Within r²SCAN, Pt2HgS3 (P-3m1) is found to have a unit cell volume of 233.9 Å³ and a number of formula units Z of 2.
Ba3HfF10 (Cmcm) was studied in r²SCAN, where its unit cell volume equals 887.6 Å³ and its number of atoms in the cell equals 56.
TaVO5 (P-1) was studied in GGA-PBEsol, where its unit cell volume (14 atoms) equals 154.3 Å³.
ZrTi2Te6 (P-31m) was studied in r2SCAN+rVV10, where its unit cell volume (Z = 1) equals 257.9 Å³ and its volume per atom equals 28.66 Å³.
zinc blende GaAs (F-43m) was studied in GGA-PBEsol, where its unit cell volume (Z = 4) equals 181.4 Å³.
Within r2SCAN+rVV10, BaCaBi (P4/nmm) is found to have a unit cell volume (6 atoms) of 232.1 Å³.
Within r²SCAN, Zr2Sn (I4/mmm) is found to have a unit cell volume (12 atoms) of 274.1 Å³.
Within WC, cubic LuH2 is found to have a unit cell volume (Z = 4) of 121.8 Å³ and a volume per atom of 10.15 Å³.
RbZnP (P63/mmc) was studied in PET-OMat-S+D3(BJ) (machine-learned potential), where its unit cell volume (Z = 2) equals 154.7 Å³.
Pb2SeTe (R-3m) was studied in GGA-PBEsol, where its unit cell volume (hexagonal axes) equals 369.7 Å³ and its number of atoms in the cell equals 12.
AgCuAl6 (Fm-3m) was studied in HSE, where its unit cell volume equals 512.4 Å³ and its number of formula units Z equals 4.
Within SevenNet-0+D3(BJ) (machine-learned potential), Ba2OCl2 (Cmmm) is found to have a unit cell volume of 277.7 Å³ and a number of atoms in the cell of 10.
Within r²SCAN, Ba3In2As4 (C2/m) is found to have a unit cell volume of 575.1 Å³ and a number of formula units Z of 2.
Rb2PaTaO6 (Fm-3m) was studied in r2SCAN+U, where its unit cell volume (Z = 4) equals 595.6 Å³.
PdPtGe (Pm) was studied in PET-OMAD-S (machine-learned potential), where its unit cell volume (Z = 3) equals 134.2 Å³ and its volume per atom equals 14.91 Å³.
Within PET-OMat-S (machine-learned potential), Cu4Zn2Si2Se5S3 (P1) is found to have a unit cell volume of 326.9 Å³ and a number of formula units Z of 1.